Simulation summary

1. Sc₂Cm₄O₉ (#12): r2SCAN volume 14 Å³ per atom
2. TiPN₃ (#9): r2SCAN density 3.06 g/cm³, cohesive energy 5.45 eV/atom
3. molybdenum (Mo) (#229), +3% [111] uniaxial strain: r2SCAN calculated band gap 0.0 eV [experimental value: unstrained Mo (Im-3m): band gap = 0 eV (a metal, no gap)]
4. YCuAsH (#156): PBE energy above competing phases 12 meV/atom
5. NaAs (#14), gap: G0W0, wavelength: 589, thickness: 100: an independent-particle absorption spectrum (r2SCAN, shifted to G0W0's gap) calculated height of the onset of absorption above the band gap 0.06 eV, refractive index at 589 nm 3.42, birefringence at 589 nm 0.648
6. LiCaVO₄ (#74): r2SCAN density 3.19 g/cm³, cohesive energy 5.63 eV/atom
7. indium(II) telluride (InTe), two-dimensional crystal, two stacked monolayers, same orientation, tellurium over hollow sites: r2SCAN+D3(BJ) binding energy of the two layers 0.230 J/m²
8. zinc-blende tin monocarbide: PET-OMAD-S (machine-learned potential) Poisson's ratio (Hill average) 0.241, longitudinal speed of sound in a polycrystal 5.880 km/s, transverse speed of sound in a polycrystal 3.435 km/s, elastic Debye temperature 450.7 K
9. WS₂:Nb (N_Nb = 10^20.61 cm⁻³, T_growth = 1100 °C, anion share = 0.9): r2SCAN log10 of the holes per cm³ 20.61, supersaturation -0.199 eV
10. BaSbO₂(OH)₃ (#1): r2SCAN+rVV10 bulk modulus 77 GPa
11. TcClF₃ (#116): r2SCAN density 3.26 g/cm³, energy above competing phases 23 meV/atom, cohesive energy 4.04 eV/atom
12. BaHg₃Te (#129): r2SCAN net magnetic moment 0.0 μB per atom
13. CoPtI₆ (#148): r2SCAN+U+rVV10 net magnetic moment 0.0 μB per atom
14. CdI2-type VI2 (P-3m1): r2SCAN density 4.95 g/cm³, cohesive energy 3.26 eV/atom [experimental value: density = 5 g/cm³ (273 K), cohesive energy = 3.4 eV per atom (heats of formation)]
15. Mn₃Fe₉B₂P₄ (#189): PBE density 7.02 g/cm³, energy above competing phases 32 meV/atom, cohesive energy 5.01 eV/atom, states at Fermi level 0.49 per eV per atom
16. Cs₂BiGaF₆ (#12): r2SCAN formation energy -2.7 eV per atom